With r2SCAN meta-GGA, we obtain for ZnAlCr4S8 [F-43m] (at 300 K) a cubic forces at classical thermal displacements percent of harmonic of 18, a four phonon percent of heat carrying phonons scattering of 4 and a tunnelling percent of conductivity of 2.

Calculations on the (010) surface of C4GeSi3Sn2 [Imm2, orthorhombic] (6.9 Å film) with r²SCAN+SOC (remark: doubtful: it includes the strain energy of another functional's geometry) yield a surface energy of 1.32 J/m2.

Calculations on CsI6MgV [C2, monoclinic] with r²SCAN+U+rVV10 shifted to the HSE06 gap yield a refractive index at long wavelengths of 1.98, an electronic permittivity of 3.90, a refractive index at 589 nm of 2.08, a birefringence at long wavelengths of 0.070, a birefringence at 589 nm of 0.582 and an onset of direct absorption at 1 per μm of 1.97 eV.

With r²SCAN+rVV10, we obtain for C15H10O3 [Cc, monoclinic] a formation energy of -0.17 eV/atom.

Calculations on CuScZn2 [Fm-3m, cubic] with r2SCAN meta-GGA yield a colour CIELAB (L*) of 74, a colour CIELAB (a*) of 9, a colour CIELAB (b*) of 12 and a colour CIELAB (C*) of 15.

Calculations on the (001) surface of Ga10La2Ni [I4/mmm, tetragonal] (terminated by Ga over 2 Ga and Ga and, on the other side, terminated by La over Ga) with r2SCAN meta-GGA yield a mean surface energy of 1.10 J/m² and a mean tensile surface stress averaged over directions of 0.8 N/m.

With r2SCAN meta-GGA, we obtain for B3CrMn [Cmcm, orthorhombic] a density of 5.78 g/cm³, an energy above competing phases of -4 meV/atom, a cohesive energy of 5.46 eV/atom and a states at Fermi level of 0.34 per eV per atom.

Calculations on amorphous As31Se58Te11 with r²SCAN+rVV10 (remark: a learned potential made the glass) yield a density of 4.58 g/cm³.

Calculations on LaGeSi [Immm] with r2SCAN meta-GGA yield an electrons per atom (filled shells, Ge 4p) of 2.7, a band centre from the Fermi level (filled shells, Ge 4p) of -3.27 eV, an electrons per atom (filled shells, Si 3p) of 2.7 and a band centre from the Fermi level (filled shells, Si 3p) of -3.73 eV.

With HSE06 hybrid DFT, we obtain for Br4FeRa [I4122, tetragonal] a calculated least direct gap of 3.61 eV and a calculated band gap with spin-orbit coupling of 3.52 eV.

With r2SCAN meta-GGA, we obtain for K2Li4LuSb4Sc [C2/m, monoclinic] (remark: doubtful: it includes the strain energy of another functional's geometry) an energy of mixing from KLi2LuSb2 and KLi2ScSb2 in the P-3m1 structure of 2.616 meV/atom.

With r2SCAN meta-GGA, we obtain for ordered CdS0.8Se0.2 [I4/m, tetragonal] (-1% uniaxial strain along [001]) an onset of strong absorption (10 per μm) of 2.781 eV, a reflectance at 589 nm of 27.83 %, a refractive index at 589 nm of 3.233, an extinction coefficient at 589 nm of 0.020, a refractive index at 193 nm of 1.567 and an extinction coefficient at 193 nm of 1.865.